Computed values

Mg2CdZn3O6 (space group No. 156), biaxial ε∥ = +1%, (0001) plane
functional: DFT-PBE
me*: 0.21 m_e

RbAlF4 (space group No. 127)
functional: DFT (r2SCAN)
density: 3.81 g/cm^3
formation energy ΔEcp relative to the most competing phases: -19 meV/atom
E_coh: 4.96 eV per atom